Computed values

HgPb4S5 [R-3m, No. 166] by PBE0 => volume 25 Å³ per atom
PdCuZn2 [P4/mmm, No. 123] by r2SCAN => volume 13 Å³ per atom
BaCuZn [P6_3/mmc, No. 194] by r2SCAN => volume 26 Å³ per atom
Sc5Te6 [C2/m, No. 12] by r2SCAN => volume 27 Å³ per atom